First-principles data

Cd5Sn2S7 (C2/m) (at 2 GPa) was studied in HSE06, where its calculated bandgap equals 0.38 eV.